Calculated properties

compound & symmetry & method & remark & ΔE$_{mix}$ vs. P312 RbHgBiBr$_6$ and P312 RbHgBiCl$_6$ [meV per atom] \\
\hline
RbHgBiBrCl$_5$ & P1 & r2SCANh & doubtful: it includes the strain energy of another functional's geometry & -2.456 \\